{"compound": "monoclinic Li2MgSiS2Te2", "space_group": "C2", "method": "DFT (PBEsol)", "average of the 4 shortest interatomic distances from the Mg site [Å]": 2.654}